At the r²SCAN+rVV10 with HSE06 band edges level, the zinc-blende BN (110)/SnS2 (0001) heterojunction shows a valence offset (film less substrate) of -0.677 eV and a conduction offset (film less substrate) of 2.83 eV. At the r²SCAN+rVV10 with HSE06 band edges level, P21/m V2O5(001) on P21/c SrBiO3(011) shows a valence offset (film less substrate) of -1.87 eV and a conduction offset (film less substrate) of -0.13 eV. At the r²SCAN+rVV10 with HSE06 band edges level, the CuCrO2 (1-102)/KZnF3 (100) heterojunction shows a valence offset (film less substrate) of 3.21 eV and a conduction offset (film less substrate) of 0.0895 eV. According to r²SCAN+rVV10 with HSE06 band edges, the Sr2PdO3 (001)/hexagonal MoS2 (0001) heterojunction has a valence offset (film less substrate) of 0.17 eV and a conduction offset (film less substrate) of 0.75 eV. According to r²SCAN+rVV10 with HSE06 band edges, the CaMoO4 (112)/MgTe (10-10) heterojunction has a valence offset (film less substrate) of -3.25 eV and a conduction offset (film less substrate) of -1.54 eV. At the r²SCAN+rVV10 with HSE06 band edges level, the ThO2 (111)/hexagonal MoTe2 (0001) heterojunction, fit 2 shows a valence offset (film less substrate) of -1.77 eV and a conduction offset (film less substrate) of 3.05 eV. At the r²SCAN+rVV10 with HSE06 band edges level, Ia-3 Lu2O3(100) on I-42m Cu2ZnGeS4(001) shows a valence offset (film less substrate) of -1.86 eV and a conduction offset (film less substrate) of 2.19 eV. At the r²SCAN+rVV10 level, the ZnSnSb2 (100)/CdTe (100) heterojunction, fit 2 (remark: not checked against measurements) shows a valence offset (film less substrate) of 0.98 eV and a conduction offset (film less substrate) of 0.11 eV. At the r²SCAN+rVV10 with HSE06 band edges level, the As2Te3 (201)/GaSb (110) heterojunction shows a valence offset (film less substrate) of -0.527 eV and a conduction offset (film less substrate) of -0.477 eV. At the r²SCAN+rVV10 with HSE06 band edges level, the tetragonal PbTiO3 (100)/BeSe (110) heterojunction shows a valence offset (film less substrate) of -1.26 eV and a conduction offset (film less substrate) of -1.74 eV. According to r²SCAN+rVV10 with HSE06 band edges, P212121 BaSiO3(001) on Pnma Sn2S3(001) has a valence offset (film less substrate) of -2.21 eV and a conduction offset (film less substrate) of 3.02 eV. At the r²SCAN+rVV10 with HSE06 band edges level, the CaF2 (111)/Sb2Te3 (0001) heterojunction shows a valence offset (film less substrate) of -5.27 eV and a conduction offset (film less substrate) of 4.01 eV.